| formula | space group | system | theory | remark | calculated bandgap energy [eV] | experimental value |
|---|---|---|---|---|---|---|
| HgN2 | C2/m, monoclinic | - | DFT (r2SCAN) | - | 0.98 | - |
| rock-salt KBr | Fm-3m | on the r2SCAN+rVV10 structure | QSGW | - | 8.60 | band gap = 7.3 eV (300 K) |
| NdTe2 | P4/nmm, tetragonal | - | hybrid DFT (HSE06) | 4f levels left out | 0.00 | band gap = 0.48 eV |
| ScMnNiPt | F-43m | on the lattice of ScMnRhPt | DFT (LDA) | - | 0.00 | - |
| NbCa5N5 | Cm, monoclinic | - | DFT (r2SCAN) | - | 1.01 | - |
| CeSe2I2 | C2/m, monoclinic | - | hybrid DFT (HSE06) | - | 1.53 | - |
| CsNaO | P4/nmm | - | hybrid DFT (HSE06) | - | 3.52 | - |
| NpRb12O7 | R-3, rhombohedral | - | r2SCAN+rVV10 | - | 0.00 | - |
| YCu3Ga2Rh2O12 | Pn-3 | - | DFT (r2SCAN) | - | 0.21 | - |
| In5AlP4As2 | P3m1 | +0.8% biaxial strain in the (0001) plane | GW (G0W0@HSE06) | - | 1.38 | - |
| RuMnLaCaO6 | Pc, monoclinic | - | hybrid DFT (HSE06) | - | 0.84 | - |
| Cs2Rb2CdAs2 | R-3m | - | r2SCAN+rVV10 | - | 0.78 | - |